DFT results

BiFe7(PO4)8 (P1) by r2SCAN+U (remark: the magnetic order is undecided) => total magnetic moment per formula unit 5.00 Bohr magnetons
Zr4Mn (I4/m) by r²SCAN => total magnetic moment per formula unit 0.00 Bohr magnetons
Cr5CsSe8 (C2/m) by r²SCAN (remark: the magnetic order is undecided) => total magnetic moment per formula unit 15.00 Bohr magnetons
AgKO2 (Cmcm) by r2SCAN+rVV10 => total magnetic moment per formula unit 0.00 Bohr magnetons
BCuHg2Se4 (I-4) by r²SCAN => total magnetic moment per formula unit 0.00 Bohr magnetons
AcNaPo2 (P-3m1) by HSE06 => total magnetic moment per formula unit 0.00 Bohr magnetons
half-Heusler TiPdSn (F-43m) by GGA-PBE => total magnetic moment per formula unit 0.00 Bohr magnetons
Cu2O8Pd3 (C2/m) by r²SCAN => total magnetic moment per formula unit 0.00 Bohr magnetons
Li47MoO24 (Pm) by r²SCAN => total magnetic moment per formula unit 0.00 Bohr magnetons
Ca2ZnN2 (I4/mmm) by HSE06 => total magnetic moment per formula unit 0.00 Bohr magnetons
O5Si2Ti (P1) by r²SCAN (remark: the magnetic order is undecided) => total magnetic moment per formula unit 1.00 Bohr magnetons
C3Cr2Ta2 (R-3m) by r²SCAN => total magnetic moment per formula unit 0.00 Bohr magnetons
MnTe (Fm-3m) by GGA-PBEsol (remark: not the ground state) => total magnetic moment per formula unit 4.20 Bohr magnetons
Ge25Si14Sn (P-4) by r²SCAN => total magnetic moment per formula unit 0.00 Bohr magnetons
Ni4Rh (Immm) by LDA (remark: another spin order may be lower) => total magnetic moment per formula unit 2.92 Bohr magnetons
Mn2Nb (P6_3/mmc) by GGA-PBEsol (remark: in its own antiferromagnetic order) => total magnetic moment per formula unit 0.00 Bohr magnetons
AuMgPt2 (P2/m) by r²SCAN => total magnetic moment per formula unit 0.00 Bohr magnetons
Ba8O24TiZr7 (Pm-3m) by r²SCAN => total magnetic moment per formula unit 0.00 Bohr magnetons
BaCdHgMg2 (I4mm) by r²SCAN => total magnetic moment per formula unit 0.00 Bohr magnetons
Ba2CsHf2O12RbTa2 (Pmma) by r²SCAN => total magnetic moment per formula unit 0.00 Bohr magnetons
Co5FeGa2Ti4 (Amm2) by GGA-PBE (remark: another spin order may be lower) => total magnetic moment per formula unit 2.00 Bohr magnetons
CoNiPd (C2/m) by r2SCAN+rVV10 => total magnetic moment per formula unit 3.05 Bohr magnetons
CaCr4Zn8 (I4/mmm) by GGA-PBE => total magnetic moment per formula unit 0.00 Bohr magnetons
AlAsO6Sn (P312) by HSE06 => total magnetic moment per formula unit 0.00 Bohr magnetons
Al7Ge8O28Sb (P1) by HSE06 => total magnetic moment per formula unit 0.00 Bohr magnetons
Al6IrNi6Si2 (R3m) by r²SCAN => total magnetic moment per formula unit 0.00 Bohr magnetons
BiGaZr5 (I4/mmm) by r²SCAN => total magnetic moment per formula unit 0.00 Bohr magnetons
monoclinic CuF2 by SCAN (remark: in its own antiferromagnetic order) => total magnetic moment per formula unit 0.00 Bohr magnetons
FeMnMoZn (F-43m) by TM (remark: another spin order may be lower) => total magnetic moment per formula unit 0.93 Bohr magnetons
NaZnP (P4/nmm) by r²SCAN => total magnetic moment per formula unit 0.00 Bohr magnetons
In4SSe5 (I-4m2) by r²SCAN => total magnetic moment per formula unit 0.00 Bohr magnetons
K3MoNb3O12 (R3m) by r²SCAN => total magnetic moment per formula unit 0.00 Bohr magnetons